Simulation summary

crystal, space group, functional, total magnetic moment [μB/formula unit]
FeRh2Zn intermetallic, #123, r²SCAN+rVV10, 4.59